Computed values

ordered In0.5Ga0.5F3 [R-3], (11-20) surface, thickness t = 7.8 Å / DFT-LDA / surface ionization potential (IP): 10.0 eV